Simulation summary

ordered KCaAs0.75P0.25 [I4mm, tetragonal] was studied in GGA-PBEsol, where its formation energy referenced to the P4/nmm phases of KCaAs and KCaP equals 0.716 meV atom⁻¹.